DFT results

SrCu4P3 (P4/mmm) was studied in PET-OMat-S (machine-learned potential), where its shear modulus (Hill average) equals 45.86 GPa, its Young's modulus (Hill average) equals 118.5 GPa, its elastic constant C11 equals 169.2 GPa, its elastic constant C12 equals 44.55 GPa, its elastic constant C13 equals 70.37 GPa and its elastic constant C33 equals 147.8 GPa.
tetragonal Ba<sub>2</sub>HFCl<sub>2</sub> (P-4m2) was studied in PBEsol, where its shear modulus (Hill average) equals 20.31 GPa, its Young's modulus (Hill average) equals 52.76 GPa, its elastic constant C11 equals 74.70 GPa, its elastic constant C12 equals 24.81 GPa and its elastic constant C13 equals 33.81 GPa.
Within SevenNet-l3i5 (machine-learned potential), trigonal SrScNi<sub>2</sub>Ga<sub>2</sub> (P-3m1) (cell parameters taken from SrScPt<sub>2</sub>Ga<sub>2</sub>) (remark: doubtful: a control may not isolate what it is meant to, or may not be quite as described) is found to have a shear modulus (Hill average) of 13.38 GPa, a Young's modulus (Hill average) of 35.82 GPa, an elastic constant C11 of 66.80 GPa, an elastic constant C12 of 31.12 GPa, an elastic constant C13 of 21.50 GPa and an elastic constant C33 of 55.24 GPa.
trigonal MgHg<sub>7</sub>S<sub>5</sub>Se<sub>3</sub> (P3m1) was studied in SevenNet-0 (machine-learned potential), where its shear modulus (Hill average) equals 12.51 GPa, its Young's modulus (Hill average) equals 34.38 GPa, its elastic constant C11 equals 64.38 GPa, its elastic constant C12 equals 40.19 GPa, its elastic constant C13 equals 32.51 GPa and its elastic constant C33 equals 71.98 GPa.